* AlSb(110)/CuInTe₂(110) stack: r2SCAN+rVV10 work of separation 1.20 J/m², shortest distance across 2.53 Å, interface dipole 0.04 eV
* HgIn₄P₄S in R3m, no. 160: r2SCAN+rVV10 bulk modulus 69 GPa
* Ta₆W(325̄1) in R3̄, no. 148: r2SCAN+rVV10 work function 4.3 eV
* CsRbFe2Br8 in P-1: r2SCAN+U+rVV10 energy above hull 33 meV/atom, density 3.55 g/cm³
* Y2Zn3Sn in Pmm2: r2SCAN colour CIELAB (L*) 73, colour CIELAB (a*) 4, colour CIELAB (b*) 4, colour CIELAB (C*) 5
* RuRh₂PtGa₄ in R3̄m, no. 166: r2SCAN mean Bader basin volume (Ru) 16.5 Å³, mean Bader basin volume (Rh) 16.1 Å³, mean Bader basin volume (Pt) 18.6 Å³, mean Bader basin volume (Ga) 10.8 Å³
* Mg₂Ga₂Al in P4/mbm, no. 127: r2SCAN shear modulus 25.9 GPa, Young's modulus 68.2 GPa, Poisson ratio 0.31, density 3.78 g/cm³, hydrostatic bulk modulus 60.8 GPa, universal anisotropy index 0.36
* Ba₂In₂Sn in C2/m, no. 12: r2SCAN colour CIELAB (L*) 73, colour CIELAB (a*) 0.00, colour CIELAB (b*) -1, colour CIELAB (C*) 1
* GeAs₄Se₇ in P3̄m1, no. 164: r2SCAN+rVV10 calculated least direct gap slope with log volume 3.44 eV, hydrostatic bulk modulus 36.5 GPa
* tin(II) chloride phosphate (Sn₂(PO₄)Cl) in Ama2, no. 40, holes: r2SCAN + spin-orbit coupling highest power factor over relaxation time (with a coefficient of at least 100 microvolt per K, 300 K) 9.2 ×10¹⁰ W/(m K² s)
* V2Se3 in R-3c: r2SCAN (remark: not the ground state; doubtful) lowest optical phonon at the zone centre (negative if imaginary) 90.41 cm⁻¹
* ThCr2Si2-type BaRu2As2 in I4/mmm: r2SCAN density 7.56 g/cm³, energy above competing phases -157 meV/atom, cohesive energy 4.89 eV/atom, states at Fermi level 0.34 per eV per atom
* MnFeNi₁₄ in P4/mmm, no. 123: r2SCAN + spin-orbit coupling spin magnetisation 1.10 T
* Nb3B4 in Immm, (100) surface, 7.8 Å film: PBEsol surface energy 3.5 J/m²
* BaIr₂B₂ in I4/mmm, no. 139: PBEsol + spin-orbit coupling plasma energy (a) 3.4 eV, plasma energy (c) 2.7 eV
* Li5Ni3N3 in P-62m: r2SCAN plasma frequency 5.11 eV, rms Fermi velocity 6.14 ×10⁵ m/s, resistivity times mean free path 11.5 ×10⁻¹⁶ Ω m², lowest plasma frequency 1.22 eV, highest plasma frequency 8.69 eV, resistivity times mean free path along best axis 3.98 ×10⁻¹⁶ Ω m²